Calculated properties

Ti₂TaB₄ (Immm, orthorhombic) | r2SCAN | shear modulus 232 GPa | Young's modulus 535 GPa | Poisson ratio 0.15 | density 7.69 g/cm³ | hydrostatic bulk modulus 257 GPa | universal anisotropy index 0.11
Ni₂MnIn (I4/mmm, tetragonal) | r2SCAN | states at the Fermi level per eV per atom of its element (Ni 3d) 0.41 | states at the Fermi level per eV per atom of its element (Mn 3d) 0.24 | states at the Fermi level per eV per atom of its element (In 5s) 0.047 | states at the Fermi level per eV per atom of its element (In 5p) 0.32
Li₂AgLaCl₆ (R3, rhombohedral) | r2SCAN | volume 24 Å³/atom
Sc₃In₂Al (P4/mmm, tetragonal) | r2SCAN | electrons per atom (filled shells, Al 3p) 2.5 | band centre from the Fermi level (filled shells, Al 3p) -2.44 eV
InAlS₃ (Cmc2₁, orthorhombic), free carriers (electrons) | HSE06+SOC | highest power factor over relaxation time (300 K) 7.7 ×10¹⁰ W/(m K² s) | highest power factor over relaxation time (600 K) 23 ×10¹⁰ W/(m K² s) | highest power factor over relaxation time (900 K) 36 ×10¹⁰ W/(m K² s)
K2NiF4-type Sr₂TiO₄, strained +1.5% in shear between [100] and [001] | HSE06 | calculated smallest direct gap 3.679 eV
Ba₂Au₂SnP (P6̄m2, hexagonal), 119Sn Mössbauer resonance | r2SCAN | isomer shift against CaSnO3 or SnO2 (Sn) 1.88 mm/s | quadrupole splitting (Sn) 0.81 mm/s | field gradient Vzz (Sn) -9.73 ×10²¹ V/m² | field gradient's asymmetry (Sn) 0.00
alpha-PbO2-type MgH₂ | r2SCAN | calculated band gap 4.3 eV